Simulation summary

Formula, Space group, Functional, Result
PbSiGe2, P-4m2, LAK, conventional cell volume 109.4 Å³; number of atoms in the cell 4
Hf3In6Sn3B4, P-3m1, r²SCAN, volume of the conventional unit cell 312.0 Å³; number of atoms in the cell 16